Na8ZrSi6O18 [R-3m] by r2SCAN -> average Bader charge of Na 0.89 e, average Bader charge of Zr 2.77 e, average Bader charge of Si 3.32 e, average Bader charge of O -1.66 e
BL GeP by r²SCAN+rVV10 -> interfacial work of separation 0.284 J/m2, interfacial shear stiffness 32.5 GPa/nm, vdW gap between facing atomic planes 1.83 Å
NiP2O7 [P-1, #2] by r²SCAN+U -> stiffness matrix element C44 33.1 GPa, stiffness matrix element C55 24.5 GPa, stiffness matrix element C66 15.6 GPa, stiffness matrix element C14 1.0 GPa, stiffness matrix element C15 -1.4 GPa, stiffness matrix element C16 -2.9 GPa
CaCu3HfTc3O12 [R-3, #148] by r²SCAN+U -> shear modulus 100 GPa, tensile modulus 261 GPa
MgMn6(PO4)6 [P1, #1] by r²SCAN+U -> Mn 3d electron count per atom (filled states) 5.0, VBM-referenced center of mass of the occupied Mn 3d partial DOS -3.27 eV, P 3p electron count per atom (filled states) 1.0, VBM-referenced center of mass of the occupied P 3p partial DOS -5.96 eV, O 2p electron count per atom (filled states) 5.1, VBM-referenced center of mass of the occupied O 2p partial DOS -3.82 eV
Cu2BeSiTe4 [I-42m, #121], Be on the Cu site (Be_Cu) by HSE06 -> charge-state transition level (+/0) referenced to the VBM 0.79 eV, charge-state transition level (+/0) under the CBM 0.03 eV
Ag3MoO3F3 [R3, #146] by r2SCAN -> NLO coefficient d_powder 6.19 pm/V, maximum SHG coefficient d for parallel pump and harmonic polarizations 8.41 pm/V, Miller's delta 0.160 pm/V
C3H6IN3S2 [C2/c, #15] by r²SCAN+SOC -> r2SCAN band gap with spin-orbit coupling 2.56 eV
C13H21NO2 [P-1] by r²SCAN+rVV10 -> electron effective mass along the a axis 1.3 m0, conduction-band effective mass at 8° from the normal to the (001) plane 27 m0, effective mass of electrons (16° from the normal to the a–c plane) 37 m0
V4NO [I4_1md, #109] by r2SCAN -> formation energy -1.17 eV per atom
TiVFeCo [F-43m, #216], under biaxial strain of -1.6% in the (001) plane by r2SCAN -> net magnetization 0.45 μB/atom
K2AgSbCl8 [P-1, #2] by r²SCAN+rVV10 -> NN Ag–Cl separation 2.37 Å, NN Sb–Cl separation 2.37 Å, NN K–Cl separation 3.08 Å